Calculated properties

TiVN₂ in P4/mmm by DFT (r2SCAN) → net magnetic moment per f.u. 0.00 μB
Bi₃InS₆ in R3m by rev-vdW-DF2 → total magnetic moment per formula unit 0.00 μB
Ru2Ir2Co in Immm by DFT (r2SCAN) (remark: another spin order may be lower) → magnetic moment 1.91 μB per formula unit
Pb₂FeNbO₆ in Fm-3m by DFT-PBEsol (remark: another spin order may be lower) → net magnetic moment 4.89 μB/formula unit
ZnAlPS in Pmm2 by DFT (r2SCAN) → total spin moment 0.00 μB/formula unit
HfIrCoIn in F-43m by HSEsol (remark: other calculations of this phase find no net moment) → magnetic moment 1.02 μB per formula unit
Hf₂ON₂ in Pnma by DFT (r2SCAN) → magnetic moment 0.00 μB per formula unit
TiTaTe4 in P-3m1 by r²SCAN+rVV10 → total spin moment per formula unit 0.00 μB
MgTiCo₂B₈ in Amm2 by DFT (r2SCAN) → M_tot 0.00 μB per formula unit
Rh₃Ge in I4/mcm by DFT (r2SCAN) → total spin moment 0.00 μB/formula unit
Tl2Cu2SiSe4 in Ibam by r²SCAN+rVV10 → total spin moment 0.00 μB per formula unit
Fe₃Co₄Sn in P4/mmm by AM05 → M_tot 13.97 μB per formula unit
LaZr₁₅O₃₂ in P1 by PBE0 (remark: the magnetic order is undecided) → magnetic moment per formula unit 1.00 μB
Mg4Sc5Ni in P4/mmm by r²SCAN+rVV10 → total spin moment per formula unit 0.00 μB
KCu₂Se₂ in I4/mmm by DFT-PBE → net magnetic moment 0.00 μB per formula unit
low-temperature 2H-barium manganite by r²SCAN+U → net magnetic moment 0.00 μB per formula unit
CoRu₂Sb in P4/mmm by v2-sregTM (remark: not the ground state) → net moment 2.69 μB/formula unit
AgCuSe₂ in P2₁/c by DFT (r2SCAN) → magnetic moment 0.00 μB per formula unit
Fe₂InCrS₆ in C2/c by DFT (r2SCAN) → net magnetic moment per f.u. 0.00 μB
Na₃GaAs₂ in Ibam by DFT (r2SCAN) → magnetic moment per formula unit 0.00 μB
La₂YP₂ in I4/mmm by DFT (r2SCAN) → magnetic moment 0.00 μB/formula unit
Hg₃TeI₄ in I-4m2 by r²SCAN+rVV10 → magnetic moment 0.00 μB per formula unit
Cu₃(AsO₄)₂ (cupric arsenate) in P-1 by r²SCAN+rVV10 → total magnetic moment 0.00 μB/formula unit
La₂Co₄GeSi₃ in P4mm by DFT (r2SCAN) → total magnetic moment 0.00 μB per formula unit
RbScSe₂ in R-3m by r²SCAN+rVV10 → magnetic moment 0.00 μB per formula unit
tavorite VPO₄F by DFT (r2SCAN) → net moment per formula unit 1.00 μB
Na₂MgSi in P6₃/mmc by DFT-PBE → magnetic moment 0.00 μB per formula unit
zinc-blende BeSe in F-43m by hybrid DFT (HSE06) → M_tot 0.00 μB per formula unit
Zr₅FeZn₄ in P4/mmm by DFT-PBEsol → magnetic moment 0.50 μB/formula unit
MgMnRh₄O₈ in F-43m by HSEsol (remark: another spin order may be lower) → magnetic moment 5.00 μB per formula unit
MnGa₂O₄ (manganese gallate) in C2/m by hybrid DFT (HSE06) (remark: not the ground state) → magnetic moment 5.00 μB per formula unit
Re3S3SeTe2 in Cm by DFT-PBEsol (remark: another spin order may be lower) → net moment 0.91 μB/formula unit